DFT results

Ir1 Mg8 Pd2 (Immm) by r2SCAN meta-GGA → absorptive part of the interband relative permittivity at 0.5 eV 55, absorptive part of the interband relative permittivity at 0.75 eV 45, absorptive part of the interband relative permittivity at 1 eV 38, absorptive part of the interband relative permittivity at 1.25 eV 30, absorptive part of the interband relative permittivity at 1.5 eV 21, absorptive part of the interband relative permittivity at 2 eV 12
Au3 Ba2 Ge1 (Pmm2) by r2SCAN meta-GGA → absorptive part of the interband relative permittivity at 0.5 eV 29, absorptive part of the interband relative permittivity at 0.75 eV 19, absorptive part of the interband relative permittivity at 1 eV 23, absorptive part of the interband relative permittivity at 1.25 eV 20, absorptive part of the interband relative permittivity at 1.5 eV 18, absorptive part of the interband relative permittivity at 2 eV 13
In1 Ni2 Y2 (P4/mbm) by r2SCAN meta-GGA → absorptive part of the interband relative permittivity at 0.5 eV 72, absorptive part of the interband relative permittivity at 0.75 eV 58, absorptive part of the interband relative permittivity at 1 eV 31, absorptive part of the interband relative permittivity at 1.25 eV 31, absorptive part of the interband relative permittivity at 1.5 eV 22, absorptive part of the interband relative permittivity at 2 eV 18
Mg2ZrRh (I4/mmm) by r2SCAN meta-GGA → absorptive part of the interband relative permittivity at 0.5 eV 79, absorptive part of the interband relative permittivity at 0.75 eV 54, absorptive part of the interband relative permittivity at 1 eV 43, absorptive part of the interband relative permittivity at 1.25 eV 29, absorptive part of the interband relative permittivity at 1.5 eV 26, absorptive part of the interband relative permittivity at 2 eV 16
In1 Mg4 Zn2 (R-3m) by r2SCAN meta-GGA → absorptive part of the interband relative permittivity at 3 eV 8.0, absorptive part of the interband relative permittivity at 5 eV 1.3
Co1 Pd3 (I4/mmm) by r2SCAN meta-GGA → absorptive part of the interband relative permittivity at 3 eV 11, absorptive part of the interband relative permittivity at 5 eV 5.0
Al1 Fe2 Ga1 Ir2 Zr2 (P-4m2) by r2SCAN meta-GGA → absorptive part of the interband relative permittivity at 0.5 eV 46, absorptive part of the interband relative permittivity at 0.75 eV 38, absorptive part of the interband relative permittivity at 1 eV 30, absorptive part of the interband relative permittivity at 1.25 eV 23, absorptive part of the interband relative permittivity at 1.5 eV 20, absorptive part of the interband relative permittivity at 2 eV 12
B6 Nb1 Ti2 V2 (Cmmm) by r2SCAN meta-GGA → absorptive part of the interband relative permittivity at 0.5 eV 62, absorptive part of the interband relative permittivity at 0.75 eV 46, absorptive part of the interband relative permittivity at 1 eV 37, absorptive part of the interband relative permittivity at 1.25 eV 30, absorptive part of the interband relative permittivity at 1.5 eV 25, absorptive part of the interband relative permittivity at 2 eV 21
Ba2 Cu3 P4 (Ibam) by r2SCAN meta-GGA → absorptive part of the interband relative permittivity at 3 eV 11, absorptive part of the interband relative permittivity at 5 eV 8.2
As4 S1 Y5 (Immm) by r2SCAN meta-GGA → absorptive part of the interband relative permittivity at 3 eV 8.8, absorptive part of the interband relative permittivity at 5 eV 8.7
Ta4Rh3Pd9 (P-6m2) by r2SCAN meta-GGA → absorptive part of the interband relative permittivity at 3 eV 31, absorptive part of the interband relative permittivity at 5 eV 10
HgPo (Fm-3m) by r²SCAN+rVV10 → absorptive part of the interband relative permittivity at 3 eV 8.5, absorptive part of the interband relative permittivity at 5 eV 3.0
Ag1 Hg1 Sr2 (Amm2) by r2SCAN meta-GGA → absorptive part of the interband relative permittivity at 3 eV 4.7, absorptive part of the interband relative permittivity at 5 eV 2.8
Al2 Co2 Mn2 Ni1 Rh1 (P-4m2) by r2SCAN meta-GGA → absorptive part of the interband relative permittivity at 3 eV 17, absorptive part of the interband relative permittivity at 5 eV 7.2
Ag1 Mg2 (P-62m) by r2SCAN meta-GGA → absorptive part of the interband relative permittivity at 3 eV 4.1, absorptive part of the interband relative permittivity at 5 eV 1.3
In3 Ru1 Sc1 (Pm-3m) by r2SCAN meta-GGA → absorptive part of the interband relative permittivity at 0.5 eV 35, absorptive part of the interband relative permittivity at 0.75 eV 24, absorptive part of the interband relative permittivity at 1 eV 25, absorptive part of the interband relative permittivity at 1.25 eV 29, absorptive part of the interband relative permittivity at 1.5 eV 25, absorptive part of the interband relative permittivity at 2 eV 17
Ge3 Ni1 Sc4 (Pmm2) by r2SCAN meta-GGA → absorptive part of the interband relative permittivity at 3 eV 13, absorptive part of the interband relative permittivity at 5 eV 10
Ca8Mg2Rh (C2/m) by r2SCAN meta-GGA → absorptive part of the interband relative permittivity at 3 eV 3.8, absorptive part of the interband relative permittivity at 5 eV 2.7
V (Fd-3m) by r2SCAN meta-GGA → absorptive part of the interband relative permittivity at 3 eV 22, absorptive part of the interband relative permittivity at 5 eV 9.2
La2RhPdAu (P21/m) by r2SCAN meta-GGA → absorptive part of the interband relative permittivity at 3 eV 14, absorptive part of the interband relative permittivity at 5 eV 7.0
MnCuSb (F-43m) by r2SCAN meta-GGA → absorptive part of the interband relative permittivity at 0.5 eV 11, absorptive part of the interband relative permittivity at 0.75 eV 13, absorptive part of the interband relative permittivity at 1 eV 13, absorptive part of the interband relative permittivity at 1.25 eV 21, absorptive part of the interband relative permittivity at 1.5 eV 24, absorptive part of the interband relative permittivity at 2 eV 19
Ni2GaSi3 (C2221) by r2SCAN meta-GGA → absorptive part of the interband relative permittivity at 3 eV 22, absorptive part of the interband relative permittivity at 5 eV 14
In1 Ru5 Y6 (Cmmm) by r2SCAN meta-GGA → absorptive part of the interband relative permittivity at 0.5 eV 88, absorptive part of the interband relative permittivity at 0.75 eV 75, absorptive part of the interband relative permittivity at 1 eV 40, absorptive part of the interband relative permittivity at 1.25 eV 24, absorptive part of the interband relative permittivity at 1.5 eV 18, absorptive part of the interband relative permittivity at 2 eV 11
C1 Cr1 Ga1 Ta1 (P-3m1) by r2SCAN meta-GGA → absorptive part of the interband relative permittivity at 0.5 eV 30, absorptive part of the interband relative permittivity at 0.75 eV 48, absorptive part of the interband relative permittivity at 1 eV 30, absorptive part of the interband relative permittivity at 1.25 eV 37, absorptive part of the interband relative permittivity at 1.5 eV 24, absorptive part of the interband relative permittivity at 2 eV 20